Sm2Ti2O5S2 [I4/mmm]
functional: r2SCAN
volume of the unit cell (Z = 2): 337.3 Å³
volume per atom: 15.33 Å³

Ba2Sb [I4/mmm]
functional: r2SCAN+rVV10
volume of the unit cell: 511.1 Å³
number of formula units Z: 4

Cs2S [P6_3/mmc]
functional: r2SCAN+rVV10
volume of the unit cell (6 atoms): 263.5 Å³

Ba8Ge7SiO24 [P1]
functional: HSE06
volume of the unit cell: 683.2 Å³
number of formula units Z: 1
volume per atom: 17.08 Å³

Au4ZrS4 [I-42m]
functional: PBEsol
volume of the unit cell: 392.2 Å³
number of atoms in the cell: 18

K2CrF5 [Pnma]
functional: r2SCAN+U
volume of the unit cell: 470.4 Å³
number of formula units Z: 4

Au2Ge2BiSb [Pm]
functional: r2SCAN
volume of the unit cell: 136.4 Å³
number of formula units Z: 1
volume per atom: 22.73 Å³

RbCO [Fmmm]
functional: SevenNet-0 (machine-learned potential)
volume of the unit cell: 546.8 Å³
number of formula units Z: 8

fcc Ti
functional: PET-OMAD-S (machine-learned potential)
volume of the unit cell: 66.66 Å³
number of atoms in the cell: 4
volume per atom: 16.66 Å³

Zr3Ru4In [R-3m]
functional: r2SCAN
volume of the unit cell (hexagonal axes): 408.0 Å³
number of formula units Z: 3

AuNiCu4Ga4 [P4mm]
functional: PBEsol
volume of the unit cell: 135.1 Å³
number of atoms in the cell: 10
volume per atom: 13.51 Å³

Cs6HI3Cl2 [C2/m]
functional: r2SCAN+rVV10
volume of the unit cell: 1120 Å³
number of atoms in the cell: 24

andalusite (Al2SiO5)
functional: PBEsol
volume of the unit cell (32 atoms): 344.5 Å³

HfNbO4 [P2_1]
functional: LDA
volume of the unit cell (Z = 2): 129.5 Å³
volume per atom: 10.79 Å³

RhIn2 [Fm-3m]
functional: PBEsol
volume of the unit cell: 248.5 Å³
number of atoms in the cell: 12

Hg2ZnS2Se [P3m1]
functional: PBE
volume of the unit cell: 154.3 Å³
number of formula units Z: 1